Formula; Symmetry; System; Theory; Result
AcFe5P3; Cmcm; double counting: fixed, bands: r2scan, kelvin: 600; r2SCAN+DMFT at 600 K with a fixed double counting; share of the density of states projected onto magnetic ions at the poorer gap edge in dynamical mean-field theory (0 if there is no gap or a wide band sets it) 0.00 %
WMn; Pm-3m; double counting: fixed, bands: pbesol, kelvin: 600; PBEsol+DMFT at 600 K with a fixed double counting; share of the density of states projected onto magnetic ions at the poorer gap edge in dynamical mean-field theory (0 if there is no gap or a wide band sets it) 0.00 %
NiPd6Te; Fm-3m; double counting: fixed, bands: pbesol, kelvin: 600; PBEsol+DMFT at 600 K with a fixed double counting; share of the density of states projected onto magnetic ions at the poorer gap edge in dynamical mean-field theory (0 if there is no gap or a wide band sets it) 0.00 %
FePd6Au; C2/m; -; r2SCAN+DMFT at 600 K with a fixed double counting; "share of the density of states projected onto magnetic ions at the poorer gap edge in dynamical mean-field theory (0 if there is no gap or a wide band sets it) 0.00 %; average long-lived magnetic moment of the Fe atoms from DMFT 3.10 Bohr magnetons"
ZrCo5; F-43m; double counting: fixed, bands: pbesol, kelvin: 600; PBEsol+DMFT at 600 K with a fixed double counting; share of the density of states projected onto magnetic ions at the poorer gap edge in dynamical mean-field theory (0 if there is no gap or a wide band sets it) 0.00 %
Ta2MoFe6; P63/mmc; double counting: fixed, bands: pbesol, kelvin: 600; PBEsol+DMFT at 600 K with a fixed double counting; share of the density of states projected onto magnetic ions at the poorer gap edge in dynamical mean-field theory (0 if there is no gap or a wide band sets it) 0.00 %
VCo2Ni6Si2; Immm; double counting: fixed, bands: pbesol, kelvin: 600; PBEsol+DMFT at 600 K with a fixed double counting; share of the density of states projected onto magnetic ions at the poorer gap edge in dynamical mean-field theory (0 if there is no gap or a wide band sets it) 0.00 %
Ca2Mg7Tc(CN2)10; P-3m1; double counting: fixed, bands: r2scan, kelvin: 600; r2SCAN+DMFT at 600 K with a fixed double counting; share of the density of states projected onto magnetic ions at the poorer gap edge in dynamical mean-field theory (0 if there is no gap or a wide band sets it) 0.00 %